crystal & space group & case & functional & remark & result \\
\hline
monoclinic BiPSe₂I₂ & Pm & - & N12 & doubtful: it includes the strain energy of another functional's geometry & enthalpy of formation -0.2 eV atom⁻¹ \\
triclinic copper phosphide (CuP₁₅) & P-1 & (001)-oriented surface, P termination above 2 P & r2SCAN+rVV10 & - & work of cleavage 26.3 meV/Å²; mean in-plane tensile surface stress 0.1 N/m \\
monoclinic thallium indium zirconium selenide (TlInZrSe₃) & P2₁/m & - & r2SCAN+rVV10 & - & average Bader volume of Tl 32.2 Å3; average Bader volume of In 24.5 Å3; average Bader volume of Zr 13.6 Å3; average Bader volume of Se 31.3 Å3 \\
hexagonal hafnium indium nitride (Hf₂InN) & P6₃/mmc & - & PET-OMat-S (machine-learned potential) & - & min. optical phonon freq. at Γ (imag. as negative) 49.00 1/cm \\
cubic silver hafnium fluoride (AgHfF₆) & Fm-3m & - & DFT-r2SCAN & - & Ag spin moment magnitude (with SOC) 0.64 μ_B; net spin moment with SOC 0.99 μB per formula unit \\
orthorhombic calcium zinc oxide (CaZnO₂) & Pnma & (001)-oriented surface, 5.3 Å thick film & DFT-HSE06 & - & calculated E_gap 4.0 eV \\
orthorhombic intermetallic In₇Pb₅ & Pmm2 & +2.25% equibiaxial strain in (001) & HISS & - & volume 29 Å3/atom \\
Mo0.25W0.75Se2 on WSSe & - & - & r2SCAN+rVV10 & - & binding energy per unit area 17.7 meV/Å²; vertical distance between the layers 3.53 Å; interface dipole barrier 0.0284 eV \\
monoclinic MgBa₂B₂S₆ & C2/m & - & DFT-r2SCAN & - & single-crystal elastic constant C44 4.9 GPa; single-crystal elastic constant C55 13.1 GPa; single-crystal elastic constant C66 33.4 GPa; single-crystal elastic constant C15 3.2 GPa; single-crystal elastic constant C25 -0.4 GPa; single-crystal elastic constant C35 -3.1 GPa \\
rhombohedral scandium vanadium carbide (ScVC₂) & R-3m & - & DFT-r2SCAN & - & shear modulus G 165 GPa; modulus of elasticity in tension 401 GPa \\
triclinic Sr₂BaGe₃S₉ & P-1 & - & r2SCAN+rVV10 & - & average QTAIM charge of Ba 1.55 e; average QTAIM charge of Sr 1.58 e; average QTAIM charge of Ge 1.45 e; average QTAIM charge of S -1.01 e \\
rhombohedral HgAsP & R3m & - & DFT-r2SCAN & - & refractive index for light polarized perpendicular to the c axis 3.841; n (E ∥ c) 3.247 \\